Computed values

MnCoGa2 (I4/mmm) | DFT (r2SCAN) | Drude plasma energy ħΩ_p: 3.11 eV | RMS Fermi velocity: 4.18 ×10⁵ m/s | ρλ: 22.5 ×10⁻¹⁶ Ω m² | lowest plasma frequency ω_p: 2.14 eV | highest plasma frequency ω_p in any direction: 3.50 eV | ρ × λ (best axis): 17.9 ×10⁻¹⁶ Ω m²
monoclinic rhodium palladium boride Rh2PdB2 (Cc) | DFT (r2SCAN) | Drude plasma energy ħΩ_p: 3.48 eV | RMS Fermi velocity: 4.16 ×10⁵ m/s | ρλ: 18.6 ×10⁻¹⁶ Ω m² | lowest plasma frequency ω_p: 3.16 eV | highest plasma frequency ω_p in any direction: 3.77 eV | ρ × λ (best axis): 14.8 ×10⁻¹⁶ Ω m²
MoCoNi3 (Cm) | DFT (r2SCAN) | Drude plasma energy ħΩ_p: 3.04 eV | RMS Fermi velocity: 2.25 ×10⁵ m/s | ρλ: 13.4 ×10⁻¹⁶ Ω m² | lowest plasma frequency ω_p: 2.74 eV | highest plasma frequency ω_p in any direction: 3.36 eV | ρ × λ (best axis): 11.1 ×10⁻¹⁶ Ω m²
tetragonal intermetallic MgAu5Zn (P4/mmm) | DFT (r2SCAN) | Drude plasma energy ħΩ_p: 7.54 eV | RMS Fermi velocity: 11.7 ×10⁵ m/s | ρλ: 10.5 ×10⁻¹⁶ Ω m² | lowest plasma frequency ω_p: 6.93 eV | highest plasma frequency ω_p in any direction: 7.83 eV | ρ × λ (best axis): 10.0 ×10⁻¹⁶ Ω m²
CuAgAu2 (Pmm2) | DFT (r2SCAN) | Drude plasma energy ħΩ_p: 7.91 eV | RMS Fermi velocity: 12.1 ×10⁵ m/s | ρλ: 9.91 ×10⁻¹⁶ Ω m² | lowest plasma frequency ω_p: 7.69 eV | highest plasma frequency ω_p in any direction: 8.20 eV | ρ × λ (best axis): 9.79 ×10⁻¹⁶ Ω m²
tetragonal intermetallic TaNbRuRh (I-4m2) | DFT (r2SCAN) | Drude plasma energy ħΩ_p: 6.80 eV | RMS Fermi velocity: 5.25 ×10⁵ m/s | ρλ: 6.07 ×10⁻¹⁶ Ω m² | lowest plasma frequency ω_p: 6.18 eV | highest plasma frequency ω_p in any direction: 7.10 eV | ρ × λ (best axis): 5.75 ×10⁻¹⁶ Ω m²
rhombohedral intermetallic AgZn6Ga12 (R-3) | DFT (r2SCAN) | Drude plasma energy ħΩ_p: 5.39 eV | RMS Fermi velocity: 8.30 ×10⁵ m/s | ρλ: 15.0 ×10⁻¹⁶ Ω m² | lowest plasma frequency ω_p: 5.26 eV | highest plasma frequency ω_p in any direction: 5.63 eV | ρ × λ (best axis): 14.0 ×10⁻¹⁶ Ω m²
BaMgIrGa2 (P4/mmm) | DFT (r2SCAN) | Drude plasma energy ħΩ_p: 2.66 eV | RMS Fermi velocity: 3.75 ×10⁵ m/s | ρλ: 28.4 ×10⁻¹⁶ Ω m² | lowest plasma frequency ω_p: 2.52 eV | highest plasma frequency ω_p in any direction: 2.73 eV | ρ × λ (best axis): 27.2 ×10⁻¹⁶ Ω m²
tetragonal intermetallic CaPt4In6 (I-42m) | DFT (r2SCAN) | Drude plasma energy ħΩ_p: 2.76 eV | RMS Fermi velocity: 3.80 ×10⁵ m/s | ρλ: 26.8 ×10⁻¹⁶ Ω m² | lowest plasma frequency ω_p: 2.72 eV | highest plasma frequency ω_p in any direction: 2.84 eV | ρ × λ (best axis): 26.3 ×10⁻¹⁶ Ω m²
cubic ordered Mg0.5Zn0.5Cu (Fm-3m) | DFT (r2SCAN) | Drude plasma energy ħΩ_p: 8.99 eV | RMS Fermi velocity: 12.8 ×10⁵ m/s | ρλ: 7.82 ×10⁻¹⁶ Ω m²
orthorhombic intermetallic LaPdSn2 (Cmcm) | DFT (r2SCAN) | Drude plasma energy ħΩ_p: 4.09 eV | RMS Fermi velocity: 6.21 ×10⁵ m/s | ρλ: 19.4 ×10⁻¹⁶ Ω m² | lowest plasma frequency ω_p: 3.02 eV | highest plasma frequency ω_p in any direction: 4.57 eV | ρ × λ (best axis): 15.6 ×10⁻¹⁶ Ω m²
BaIr5Si3 (Cmcm) | DFT (r2SCAN) | Drude plasma energy ħΩ_p: 2.50 eV | RMS Fermi velocity: 2.64 ×10⁵ m/s | ρλ: 22.0 ×10⁻¹⁶ Ω m² | lowest plasma frequency ω_p: 1.67 eV | highest plasma frequency ω_p in any direction: 3.27 eV | ρ × λ (best axis): 13.4 ×10⁻¹⁶ Ω m²